## monoclinic ZrO2 [P21/c], Hf on Zr's site next to interstitial H
PBE0 results
binding energy Eb (positive means attraction) for Hf_Zr[0] + H_i[+] -> (Hf_Zr-H_i)[+]: 0.01 eV
binding energy Eb (positive means attraction) for Hf_Zr[0] + H_i[-] -> (Hf_Zr-H_i)[-]: 0.01 eV